intermetallic HoPdZn (P-62m) by r²SCAN => F_vib including zero-point energy at 50 K 19 meV/atom, F_vib including zero-point energy at 100 K 13 meV/atom, F_vib including zero-point energy at 200 K -15 meV/atom, F_vib including zero-point energy at 298 K -54 meV/atom, F_vib including zero-point energy at 600 K -218 meV/atom, F_vib including zero-point energy at 1000 K -496 meV/atom
RbPtF6 (rubidium platinum fluoride) (P-1) by r²SCAN => average volume per atom 15.7 Å3/atom
amorphous Al0.68Si0.32OxNy (N/(N+O) = 0.31) by r2SCAN+rVV10 (remark: a learned potential made the glass) => specific heat capacity in the harmonic approximation at 100 K 0.207 J/g·K, specific heat capacity in the harmonic approximation at 150 K 0.374 J/g·K, specific heat capacity in the harmonic approximation at 200 K 0.524 J/g·K, specific heat capacity in the harmonic approximation at 250 K 0.651 J/g·K, specific heat capacity in the harmonic approximation at 300 K 0.754 J/g·K, specific heat capacity in the harmonic approximation at 400 K 0.902 J/g·K
BaHBr(101) [P4/nmm] on GaAs(110) [F-43m] by r2SCAN+rVV10 => work of separation 0.421 J/m2, shortest nearest-neighbor distance across the interface 2.52 Å, potential step due to the interface dipole -0.476 eV
intermetallic RhIrPt14 (Amm2) by r²SCAN => mean net atomic charge of Rh from Bader analysis 0.29 e, mean net atomic charge of Ir from Bader analysis 0.12 e, mean net atomic charge of Pt from Bader analysis -0.03 e
beta-SnSe (Cmcm), holes by r2SCAN+SOC (remark: The undoped crystal's own electrons and holes change the coefficient by 10 μV/K or more up to 10¹⁸ per cm³ at 600 K and up to 10¹⁹ at 900 K, and the second set's often at heavier doping and lower temperature too. Those values hang on the gap, and on giving electrons and holes the same relaxation time. r2SCAN usually makes a gap too narrow. HSE06 gives these bands a gap of 0.45 eV) => Seebeck coefficient at 300 K and a carrier concentration of 1e+18 cm⁻³ 322 μV K⁻¹, Seebeck coefficient at 300 K and a carrier concentration of 1e+19 cm⁻³ 164 μV K⁻¹, Seebeck coefficient at 300 K and a carrier concentration of 1e+20 cm⁻³ 86 μV K⁻¹, Seebeck coefficient at 300 K and a carrier concentration of 1e+21 cm⁻³ 23 μV K⁻¹
Mg4 N1 Sb2 (I4/mmm) by r²SCAN => bulk modulus B0 67 GPa
intermetallic WTaAl10 (P312) by EAM (force field) => lowest q = 0 optical phonon frequency ν_opt (minus sign if imaginary) 35.98 1/cm
intermetallic Nb3WMo (C2/m) by r²SCAN => 11 component of the elastic stiffness tensor in Voigt notation 310 GPa, 12 component of the elastic stiffness tensor in Voigt notation 162 GPa, 13 component of the elastic stiffness tensor in Voigt notation 187 GPa, 22 component of the elastic stiffness tensor in Voigt notation 304 GPa, 23 component of the elastic stiffness tensor in Voigt notation 197 GPa, 33 component of the elastic stiffness tensor in Voigt notation 263 GPa
KLiBe2P2 (potassium lithium beryllium phosphide) (P-3m1) by PET-OMAD-S+D3(BJ) (machine-learned potential) => lowest q = 0 optical phonon frequency ν_opt (minus sign if imaginary) 120.9 1/cm
AgCo5S8 (F-43m) by r²SCAN => Im ε_inter at ħω = 0.5 eV 23, Im ε_inter at ħω = 0.75 eV 7.5, Im ε_inter at ħω = 1 eV 28, Im ε_inter at ħω = 1.25 eV 15, Im ε_inter at ħω = 1.5 eV 9.3, Im ε_inter at ħω = 2 eV 13
Rb3Cu2Cl7 (rubidium copper chloride) (Ccce) by r2SCAN+rVV10 => rms displacement u_rms of Rb along [100] at T = 298 K 0.162 Å, rms vibrational amplitude of Rb in the b direction at 298 K 0.135 Å, u_rms of Rb along c at 298 K 0.162 Å, rms displacement u_rms of Cu along [100] at T = 298 K 0.131 Å, rms vibrational amplitude of Cu in the b direction at 298 K 0.113 Å, u_rms of Cu along c at 298 K 0.131 Å
gamma-CuBr by HSE06+D3 => calculated smallest direct gap 2.22 eV, bandgap calculated with spin–orbit coupling (SOC) 2.16 eV, crystal density 5.36 g/cm³, energy above the lowest-energy combination of other phases -85 meV/atom; vs lab value: band gap 2.91 eV (zinc blende, 300 K), band gap 3.0 eV (approximate), density 5.169 g/cm³ (zincblende, single crystal, 300 K, X-ray density)
Ba3PbBr8 (I4/mmm) by r2SCAN+rVV10 => ΔE_hull 35 meV/atom, atomization energy per atom 3.95 eV per atom, crystal density 4.81 g/cm³, formation energy per atom including spin-orbit coupling -2.118 eV per atom
Ba2 La1 O6 Sb1 (C2/m), hole transport by HSE06+SOC (remark: The holes are so heavy that they may hop rather than move in bands, which the calculation assumes) => maximum power factor per unit relaxation time (PF/τ) at 300 K 24 ×10¹⁰ W/(m K² s), maximum power factor per unit relaxation time (PF/τ) at 600 K 28 ×10¹⁰ W/(m K² s), maximum power factor per unit relaxation time (PF/τ) at 900 K 32 ×10¹⁰ W/(m K² s)
LiIn4Cl5 (I4/m) by r2SCAN+rVV10 => valence-band hole effective mass within the ab plane 1.6 mₑ, hole effective mass along c 2.1 mₑ